{"compound": "TaMn2Pt9", "space_group": "P4/mmm, no. 123", "method": "DFT-r2SCAN", "energy of formation [eV per atom]": -0.62}
{"compound": "Ba4AlBi8", "space_group": "Pmm2", "method": "r2SCAN+rVV10", "energy of formation [eV per atom]": -0.69}
{"compound": "BaTh(PO4)2", "space_group": "C2/c, no. 15", "method": "DFT-r2SCAN", "energy of formation [eV per atom]": -3.22}
{"compound": "LaPdCuZn", "space_group": "R3m", "method": "WC", "remark": "doubtful: it includes the strain energy of another functional's geometry", "energy of formation [eV per atom]": -0.46}
{"compound": "Ni2PtB3", "space_group": "C2/m", "method": "DFT-PBEsol", "energy of formation [eV per atom]": -0.16}
{"compound": "Mg3Ni2In4", "space_group": "C2/m, no. 12", "method": "DFT-r2SCAN", "energy of formation [eV per atom]": -0.11}
{"compound": "Fr2TlCuF6", "space_group": "Fm-3m, no. 225", "method": "DFT-r2SCAN", "energy of formation [eV per atom]": -2.34}
{"compound": "Mn2TiF8", "space_group": "C2/m, no. 12", "method": "r2SCAN+U", "energy of formation [eV per atom]": -3.25}
{"compound": "Na2MgP2O7", "space_group": "R32, no. 155", "method": "DFT-r2SCAN", "energy of formation [eV per atom]": -2.51}
{"compound": "Ca2IrCdN", "space_group": "P4/mmm, no. 123", "method": "DFT-r2SCAN", "energy of formation [eV per atom]": -0.66}
{"compound": "NaRu(CO3)2", "space_group": "R-3, no. 148", "method": "DFT-r2SCAN", "energy of formation [eV per atom]": -1.45}
{"compound": "Fe3Pt5", "space_group": "Ibam, no. 72", "method": "DFT-r2SCAN", "energy of formation [eV per atom]": -0.30}
{"compound": "IrNb4S8", "space_group": "P63/mmc, no. 194", "method": "DFT-r2SCAN", "energy of formation [eV per atom]": -1.18}
{"compound": "Ba2Au2Sn", "space_group": "Immm, no. 71", "method": "DFT-HSE06", "energy of formation [eV per atom]": -0.73}
{"compound": "cubic diterbium trioxide", "method": "DFT-r2SCAN", "energy of formation [eV per atom]": -3.87, "experiment": "formation enthalpy = -1866 kJ/mol, or -3.868 eV/atom"}
{"compound": "Fe4SbAs", "space_group": "Imma, no. 74", "method": "PET-OMat-S (machine-learned potential)", "energy of formation [eV per atom]": 0.04}
{"compound": "Cu2HgPbSe2Te2", "space_group": "C2", "method": "MACE-MPA-0 (machine-learned potential)", "energy of formation [eV per atom]": -0.17}
{"compound": "Ta2Ge", "space_group": "I4/mmm", "method": "DFT-HSE06", "energy of formation [eV per atom]": -0.25}
{"compound": "CaMnAl2O6", "space_group": "P21/c, no. 14", "method": "r2SCAN+U+rVV10", "energy of formation [eV per atom]": -2.98}
{"compound": "Zr5Si2Se2", "space_group": "Cmce, no. 64", "method": "DFT-r2SCAN", "energy of formation [eV per atom]": -1.16}
{"compound": "KLiSiAs2", "space_group": "C2/m, no. 12", "method": "DFT-r2SCAN", "energy of formation [eV per atom]": -0.54}
{"compound": "W3Ir2N", "space_group": "P4132, no. 213", "method": "DFT-r2SCAN", "energy of formation [eV per atom]": -0.24}
{"compound": "MgRuSi2O6", "space_group": "C2/m", "method": "DFT-PBEsol", "energy of formation [eV per atom]": -1.99}
{"compound": "CaGa2TiO6", "space_group": "R3, no. 146", "method": "r2SCAN+D3(BJ)-ATM", "remark": "doubtful: it includes the strain energy of another functional's geometry", "energy of formation [eV per atom]": -2.70}